GaMg4SiSn2Sr4 [Pm, no. 6] / GGA-PBEsol / unit-cell volume (Z = 1): 333.1 Å³
AgPuO3 [Pnma] / r2SCAN+U / unit-cell volume: 280.4 Å³ / number of atoms in the cell: 20
alpha-CaF2 / r2SCAN meta-GGA / unit-cell volume (12 atoms): 160.8 Å³
AlTa [P-6m2, no. 187] / PET-OMAD-S (machine-learned potential) / unit-cell volume: 33.47 Å³ / number of atoms in the cell: 2
NbO8Sc2Ta [P1, no. 1] / GGA-PBE / unit-cell volume: 135.2 Å³ / number of formula units Z: 1
CNb4Zn2 [Fd-3m, no. 227] / r2SCAN meta-GGA / unit-cell volume: 1673 Å³ / number of atoms in the cell: 112
Al4AsP2Sb [P-42m, no. 111] / MACE-MPA-0 (machine-learned potential) / unit-cell volume: 185.9 Å³ / number of formula units Z: 1
Cu2LuMg [Fm-3m, no. 225] / PET-OMat-S (machine-learned potential) / unit-cell volume (Z = 4): 279.6 Å³